Simulation summary

Y2Al2Sn (space group P4/mbm) by r2SCAN meta-GGA => V/N 23.7 Å^3/atom
film of Ge(100) on RuS2(100) by r2SCAN+rVV10 with HSE06 band edges => E_v(film) - E_v(substrate) 1.19 eV, E_c(film) - E_c(substrate) 0.112 eV
FrCuFeF6 (space group P1) by r2SCAN+U => avg. Bader vol. (Fr) 40.8 Å³, avg. Bader vol. (Cu) 8.7 Å³, avg. Bader vol. (Fe) 7.2 Å³, avg. Bader vol. (F) 14.3 Å³
Fr2Tl3InCl6 (space group Amm2) by HSE06 hybrid DFT => calculated E_g^dir 3.430 eV
C14S4F8 (space group P21/c) by r2SCAN+SOC => VB spin splitting 0.00 meV, valence-band linear Rashba/Dresselhaus spin-splitting coefficient 0.00 eV Å, conduction-band spin splitting Δ_c 0.00 meV, SOC-induced spin-splitting parameter α (conduction band) 0.00 eV Å
D022 TaAl3 (space group I4/mmm), W atom occupying a Ta lattice site (W_Ta), 1 in 9 by MACE-MPA-0 (machine-learned potential) => ΔE_sub 0.60 eV
CuIn4SnS8 (space group R3m) by r2SCAN meta-GGA => elastic modulus c11 116 GPa, elastic modulus c12 56.2 GPa, elastic modulus c13 48.5 GPa, elastic modulus c33 107 GPa, elastic modulus c44 22.4 GPa, elastic modulus c14 11.2 GPa
Cs2AcNpSe4 (space group P2/m) by r2SCAN+rVV10 => NN Np–Se separation 2.98 angstrom, NN Ac–Se separation 3.10 angstrom, NN Cs–Se separation 3.58 angstrom
MgTi2In2 (space group P4/mbm) by r2SCAN meta-GGA (remark: The state that began with all its spins parallel has moments of quite other sizes, and lies 54 meV per spin above this order in r2SCAN, which is far less than in the model. So its spins don't follow the model, and none of these values can be relied on) => Weiss temperature -651 K
Mg2Ni2In (space group C2/c) by r2SCAN meta-GGA => bare conduction-electron plasma energy E_p 3.83 eV, minimum unscreened plasma energy over polarizations 3.05 eV, lowest volume plasmon energy E_p 12.58 eV, localized surface plasmon resonance quality factor −ε_1/ε_2 at 633 nm 0.30, solar absorptance of an opaque sample 36 %, fraction of daylight transmitted by a 10-nm-thick film 25 %
K2LiSrCl5 (space group Cmc21) by r2SCAN+rVV10 => V/N 26.6 Å^3/atom
HfV4W (space group F-43m) by r2SCAN meta-GGA => bulk modulus under hydrostatic loading 198 GPa